[PBE] tetragonal CsGaCl₄ (space group No. 121): unit cell volume = 488.8 Å³, number of formula units Z = 2, volume per atom = 40.73 Å³
[MEAM (force field)] hexagonal Ti (space group No. 191): unit cell volume = 52.40 Å³, number of atoms in the cell = 3
[PBE] trigonal PbCdTe₂ (space group No. 156): unit cell volume = 168.9 Å³, number of atoms in the cell = 4, volume per atom = 42.22 Å³
[MACE-MPA-0 (machine-learned potential)] La2Mn4Al3GaC2 (space group I4mm): unit cell volume = 366.9 Å³, number of formula units Z = 2
[optB88-vdW] A15 Zr₃Au: unit cell volume = 167.0 Å³, number of formula units Z = 2
[PBE] K4TlI5 (space group C2/m): unit cell volume = 923.0 Å³, number of atoms in the cell = 20, volume per atom = 46.15 Å³
[PBE] trigonal Ga₃PAs₂ (space group No. 156): unit cell volume (12 atoms) = 272.8 Å³
[PBEsol] trigonal Zn₅HgS₃Te₃ (space group No. 156): unit cell volume = 294.3 Å³, number of formula units Z = 1